| compound | space group | functional | result |
|---|---|---|---|
| tetragonal GaInLa2 | No. 123 | r2SCAN | volume of the conventional unit cell 115.6 Å³; number of formula units Z 1 |
| TiMo2RuC2 | Imm2 | PBEsol | volume of the conventional unit cell 142.8 Å³; number of atoms in the cell 12 |
| trigonal ordered GaTe0.25Se0.375S0.375 | No. 156 | r2SCAN+rVV10 | volume of the conventional unit cell (16 atoms) 396.2 Å³ |
| ZrNb4 | R-3m | HSE06 | volume of the conventional unit cell (hexagonal axes, 15 atoms) 281.2 Å³ |
| CrNbO4 | I41md | PBEsol | volume of the conventional unit cell (24 atoms) 256.4 Å³ |
| tetragonal O4TaY | No. 115 | PBEsol | volume of the conventional unit cell 67.46 Å³; number of formula units Z 1; volume per atom 11.24 Å³ |
| hexagonal Sb3SnZr5 | No. 193 | r2SCAN | volume of the conventional unit cell (Z = 2) 398.2 Å³; volume per atom 22.12 Å³ |
| rhombohedral Al2As4In5Sb3 | No. 160 | PBEsol | volume of the conventional unit cell (hexagonal axes) 1231 Å³; number of atoms in the cell 42 |